compound, space group, method, energy of formation [eV/atom]
Bi₂WO₅(O₂), Pca2₁, r2SCAN+rVV10, -1.6